Calculated properties

formula	space group	method	density [g/cm³]
ZrTi2Co9	#166	r²SCAN	7.89